Calculations on MgHf<sub>3</sub>Ru<sub>4</sub> (space group P4/mmm) with r2SCAN yield a Hf 5d partial density of states at the Fermi level per eV per Hf atom of 0.27 and a Ru 4d partial density of states at the Fermi level per eV per Ru atom of 0.38. Calculations on Co<sub>2</sub>VIn (space group P4/mmm) with r2SCAN yield a Co 3d partial density of states at the Fermi level per eV per Co atom of 0.28, a V 3d partial density of states at the Fermi level per eV per V atom of 1.27, an In 5s partial density of states at the Fermi level per eV per In atom of 0.016 and an In 5p partial density of states at the Fermi level per eV per In atom of 0.064.